We ran r²SCAN, against HSE06's band edges on the magnesium interstitial in Ca₃MoO₆ (calcium molybdenum oxide) [R3̄, No. 148] and found that its donor ionization energy is 0.59 eV and its min(E_T − E_V, E_C − E_T) for the deepest defect level is 0.87 eV. We ran r²SCAN+rVV10, against HSE06's band edges on O on F's site in PdF4 [Fdd2] and found that its donor ionization energy is 2.33 eV, its E_A − E_V is 2.56 eV, its min(E_T − E_V, E_C − E_T) for the deepest defect level is 0.65 eV, its acceptor-related emission peak energy is 2.41 eV and its classical capture barrier is 10.19 eV.